Computed values

PBEsol+DMFT run on Al5Ni4Ti (space group P4/mmm, tetragonal) finished: largest local d moment surviving at long times in the paramagnet = 0.276 μ_B, largest instantaneous d-electron local moment = 1.662 μ_B, quasiparticle mass renormalisation = 1.220
PBEsol+DMFT run on FeIr8 (space group I4/mmm, tetragonal) finished: largest local d moment surviving at long times in the paramagnet = 1.012 μ_B, largest instantaneous d-electron local moment = 2.122 μ_B, quasiparticle mass renormalisation = 1.316
PBEsol+DMFT run on Ni3PdZr3As4 (space group Pm, monoclinic) finished: largest local d moment surviving at long times in the paramagnet = 0.034 μ_B, largest instantaneous d-electron local moment = 0.996 μ_B, quasiparticle mass renormalisation = 1.125
PBEsol+DMFT run on SnNiAu2 (space group P4/mmm, tetragonal) finished: largest local d moment surviving at long times in the paramagnet = 0.146 μ_B, largest instantaneous d-electron local moment = 0.965 μ_B, quasiparticle mass renormalisation = 1.399
PBEsol+DMFT run on PdNiSr6Ba4 (space group Pmmm, orthorhombic) finished: largest local d moment surviving at long times in the paramagnet = 0.000 μ_B, largest instantaneous d-electron local moment = 0.749 μ_B, quasiparticle mass renormalisation = 1.001
PBEsol+DMFT run on Y2NiZnSi2 (space group Pmm2), at 10 GPa finished: largest local d moment surviving at long times in the paramagnet = 0.027 μ_B, largest instantaneous d-electron local moment = 1.000 μ_B, quasiparticle mass renormalisation = 1.057
PBEsol+DMFT run on CrTi2Zr2N5 (space group I4/mmm, tetragonal), neutral N monovacancy (next to 1 Cr, 1 Ti and 4 Zr), 50 atoms/cell finished: largest local d moment surviving at long times in the paramagnet = 3.493 μ_B, largest instantaneous d-electron local moment = 3.728 μ_B
PBEsol+DMFT run on MgYNi2P2 (space group P-3m1) finished: largest local d moment surviving at long times in the paramagnet = 0.047 μ_B, largest instantaneous d-electron local moment = 0.939 μ_B, quasiparticle mass renormalisation = 1.183
PBEsol+DMFT run on ZrTiSi2O8 (space group Cm), Ta substituting for Ti, 1 in 4 finished: largest local d moment surviving at long times in the paramagnet = 0.962 μ_B, largest instantaneous d-electron local moment = 1.396 μ_B
PBEsol+DMFT run on Sn2Fe5Si (space group Cmmm, orthorhombic) (remark: not the ground state) finished: largest local d moment surviving at long times in the paramagnet = 2.262 μ_B, largest instantaneous d-electron local moment = 2.542 μ_B
PBEsol+DMFT run on AlPtAgTi (space group I-4m2, tetragonal) finished: largest local d moment surviving at long times in the paramagnet = 0.128 μ_B, largest instantaneous d-electron local moment = 1.621 μ_B, quasiparticle mass renormalisation = 1.149
PBEsol+DMFT run on Co2IrCr (0 1 0) (space group Cmcm, orthorhombic), 8.8 Å thick layer finished: largest local d moment surviving at long times in the paramagnet = 2.250 μ_B, largest instantaneous d-electron local moment = 2.969 μ_B